Simulation summary

Crystal & Space group & Case & Functional & Result \\
\hline
Ru3Sn2Ta2 & R3m & CB electrons & HSE06 + SOC & highest power factor over relaxation time (300 K) 7.3 ×10¹⁰ W/(m K² s); highest power factor over relaxation time (600 K) 18 ×10¹⁰ W/(m K² s); highest power factor over relaxation time (900 K) 29 ×10¹⁰ W/(m K² s) \\
Co3Fe3Ga6Zr & P-1 & - & DFT (r2SCAN) & volume 13.6 Å³ per atom \\